Computed values

| Crystal | Space group | Case | Theory | Frequency below which heat is carried (50%) [cm-1] | Frequency below which heat is carried (90%) [cm-1] |
|---|---|---|---|---|---|
| Al2 O6 Se1 | Pnnm | at 600 K | r²SCAN | 118 | 317 |
| Cu1 Lu1 O3 | Pnma | at 300 K | r²SCAN | 63 | 244 |
| Co1 Cu1 Pt1 S4 | Imma | at 300 K | r²SCAN | 55 | 115 |
| Co5 Ni1 S8 | F-43m | at 600 K | r²SCAN | 76 | 179 |
| pyrochlore Y₂Mn₂O₇ | - | at 600 K | r2SCAN+U | 70 | 323 |
| Be1 Te2 Zn1 | Pmn2₁ | at 300 K | r2SCAN+rVV10 | 36 | 97 |
| As1 O1 Y1 Zn1 | P4/nmm | at 600 K | r²SCAN | 72 | 423 |
| Zn₂SiO₄ (zinc silicate) | I-42d | at 600 K | r²SCAN | 61 | 152 |
| LaSbO₄ (lanthanum orthoantimonate) | C2/c | at 600 K | r²SCAN | 66 | 259 |
| Y₃Sc₂Ga₃O₁₂ (YSGG) | Ia-3d | at 600 K | r²SCAN | 57 | 169 |
| half-Heusler VCoSn | F-43m | at 300 K | r²SCAN | 84 | 225 |
| Sc4OsCl4 | C2/c | at 600 K | r²SCAN | 51 | 143 |